| crystal | symmetry | method | DOS at the Fermi level [per eV per atom] |
|---|---|---|---|
| Fe₂Ni₂Pd₂Pt | C2/m, no. 12 | DFT-r2SCAN | 0.71 |
| HfPd₈Sn₂ | C2/m, no. 12 | DFT-r2SCAN | 0.45 |
| U₄C₂N | R-3m, no. 166 | DFT-r2SCAN | 1.11 |
| UPdIn | P-62m, no. 189 | DFT-r2SCAN | 0.73 |
| VWAs₄ | Cm, no. 8 | DFT-r2SCAN | 0.27 |
| CeYPt₂ | Amm2, no. 38 | DFT-r2SCAN | 0.92 |
| FeIr₂ | C2/m, no. 12 | DFT-r2SCAN | 0.70 |
| Cu₇AlSe₈ | C2, no. 5 | DFT-r2SCAN | 0.69 |
| TiPd₅Ge | P4/mmm, no. 123 | DFT-r2SCAN | 0.30 |
| SrCu6Sn6 | Immm | DFT-r2SCAN | 0.31 |
| Sc₃SbTe₂ | Immm, no. 71 | r2SCAN+rVV10 | 0.62 |
| Hf₂WIn | P4/mmm, no. 123 | DFT-r2SCAN | 0.46 |
| BaCd₂F₇ | I4/mmm, no. 139 | DFT-r2SCAN | 0.85 |
| CoNiRhIr | R3m, no. 160 | DFT-r2SCAN | 0.86 |
| SrIrSi₂ | Cmcm, no. 63 | DFT-r2SCAN | 0.41 |
| ordered Zn₃In₀.₂₅Ga₁.₇₅ | R-3m, no. 166 | DFT-r2SCAN | 0.31 |